Calculated properties

GeO2 in P63/mmc / rigid-ion Morse (force field) / volume of the conventional unit cell (12 atoms) 249.6 Å³ / volume per atom 20.80 Å³
monoclinic LuZnPO in #12 / MACE-MPA-0+D3(BJ) (machine-learned potential) / volume of the unit cell (Z = 4) 248.4 Å³
B2 GdAl / MACE-MPA-0 (machine-learned potential) / cell volume V 48.67 Å³ / number of formula units Z 1
tetragonal MnOs₂O₆ in #136 / r²SCAN+U / unit cell volume 196.0 Å³ / number of atoms in the cell 18
tetragonal Zr₂CrAu in #123 / PBEsol / unit cell volume (Z = 1) 71.02 Å³ / volume per atom 17.75 Å³
monoclinic Al₆Se₇ in #11 / PET-OMAD-S (machine-learned potential) / unit cell volume (26 atoms) 533.4 Å³ / volume per atom 20.52 Å³
triclinic N₄I₃BrCl₄ in #2 / HSE06+D3(BJ) / unit cell volume 364.8 Å³ / number of formula units Z 1
Nb2NiSi2 in Immm / HSE06 / conventional cell volume (Z = 2) 140.1 Å³